DFT results

- As2 Mg2 Sr1 [#164], mobile holes (h⁺): r2SCAN + SOC 300 K Seebeck coefficient when doped to 1e+18 carriers per cubic centimeter 487 uV/K, 300 K Seebeck coefficient when doped to 1e+19 carriers per cubic centimeter 293 uV/K, 300 K Seebeck coefficient when doped to 1e+20 carriers per cubic centimeter 126 uV/K, 300 K Seebeck coefficient when doped to 1e+21 carriers per cubic centimeter 44 uV/K
- rutile-type CoF<sub>2</sub>: r2SCAN+U formation energy from the elements -2.36 eV/atom; vs experimental value: formation enthalpy -157 kcal/mol, or -2.269 eV/atom (298 K)
- Co1 In1 Pd1 Sc1 [#129], double counting: fixed, bands: pbesol, kelvin: 300: PBEsol+DMFT at 300 K with a fixed double counting relative DMFT spectral weight of the magnetic ions at the poorer gap edge (taken as 0 for no gap or a gap set by a wide band) 0.00 %
- Br2 Ca2 O5 Ti2 [#139]: r2SCAN+rVV10 energy above the ground-state hull 18 meV/atom, cohesive energy 5.99 eV/atom, mass per unit volume 3.75 g cm⁻³
- B1 Nb1 V2 [#63]: DFT-r2SCAN shear modulus 122 GPa, modulus of elasticity 311 GPa, Poisson ratio 0.27, mass per unit volume 6.82 g cm⁻³, K 226 GPa, universal anisotropic index 0.07
- As1 Cr1 Mn1 P1 [#4], superlattice period 2 + 2: DFT-PBEsol net spin moment 0.64 Bohr magnetons per atom
- CaF<sub>2</sub>(110)/Bi<sub>2</sub>Sn<sub>2</sub>O<sub>7</sub>(110) heterointerface: r2SCAN+rVV10 with HSE06 band edges valence-band edge of CaF<sub>2</sub> above that of Bi<sub>2</sub>Sn<sub>2</sub>O<sub>7</sub> -2.44 eV, conduction-band edge of CaF<sub>2</sub> above that of Bi<sub>2</sub>Sn<sub>2</sub>O<sub>7</sub> 3.54 eV
- Ag1 Ga1 Zn4 [#12]: DFT-r2SCAN volume per atom 15.6 Å^3/atom
- TlYSeS [P-6m2]: r2SCAN + SOC spin splitting of the valence band 0.00 meV, magnitude of the conduction-band spin splitting 210 meV
- Ca2 Pd17 [#166]: DFT-r2SCAN interband part of Im ε(ω) at a photon energy of 0.5 eV 103, interband part of Im ε(ω) at a photon energy of 0.75 eV 70, interband part of Im ε(ω) at a photon energy of 1 eV 44, interband part of Im ε(ω) at a photon energy of 1.25 eV 33, interband part of Im ε(ω) at a photon energy of 1.5 eV 25, interband part of Im ε(ω) at a photon energy of 2 eV 18
- PtNi3Al4 [I4/mmm]: DFT (LDA) DOS within ~0.4 eV of E<sub>F</sub> 0.430 states/eV per atom
- Cd1 Sc2 Se4 [#227]: r2SCAN+rVV10 energy above the ground-state hull 0.0 meV/atom, cohesive energy 4.56 eV/atom, mass per unit volume 4.86 g cm⁻³
- Ca2IrB [R3m]: r2SCAN+rVV10 Fermi-level density of states 0.55 per eV per atom
- Pd4Al3Ga3 [P2/m], 1 + 1 superlattice: PET-OMat-S (machine-learned potential) formation energy from the elements -0.64 eV/atom
- PrNiGe [P63/mmc]: DFT-PBEsol mass per unit volume 8.082 g cm⁻³, average nearest-neighbor distance ⟨d<sub>NN</sub>⟩ 2.615 Å, a-axis lattice constant 4.160 Å, lattice constant c 7.462 Å, Pr-site bond length averaged over the 12 nearest neighbours 3.041 Å
- La12 Mg1 Si5 [#71]: DFT-r2SCAN cohesive energy 4.49 eV/atom, mass per unit volume 5.42 g cm⁻³
- Ge1 Rh1 Sb1 [#14]: DFT-r2SCAN electronic density of states N(E<sub>F</sub>) with SO coupling 0.47 per eV per atom
- Rb2Cu2TiS4 [P42/mcm], Cu vacancy: r2SCAN with HSE06 band edges number of unpaired electrons in the 0 charge state 1, number of unpaired electrons in the -1 charge state 0.00
- NaTlZnF6 [P-31c]: DFT-r2SCAN volume per atom 13.9 Å^3/atom
- Bi3 Se4 [#166], calculated at 300 K: r2SCAN+rVV10 (remark: metallic, and in good metals electrons carry most of the heat; the lattice part leaves out scattering by electrons, so may be too high) electronic contribution to the thermal conductivity (WF law, PBEsol with SOC, 300 K) 8.2 W/(m K), lattice thermal conductivity along the a axis 1.3 W/(m K), b-axis lattice thermal conductivity 1.3 W/(m K), lattice thermal conductivity along the c axis 0.77 W/(m K)
- Ag1 Pt1 [#166], lattice fixed to that of PtPd: MACE-MPA-0 (machine-learned potential) lowest zone-centre optic mode frequency (negative when imaginary) 87.36 cm^-1
- V2CO [R3m]: PET-OMAD-S (machine-learned potential) K<sub>0</sub> 256 GPa
- P2 Pt6 Sr1 [#205]: DFT-r2SCAN strontium 4d density of states at the Fermi energy per eV per strontium atom 0.19, platinum 5d density of states at the Fermi energy per eV per platinum atom 0.30, phosphorus 3p density of states at the Fermi energy per eV per phosphorus atom 0.29
- Ca1 Co1 H6 Li1 [#216], -1% biaxial strain parallel to (110): PBE0 calculated VBM–CBM gap 5.16 eV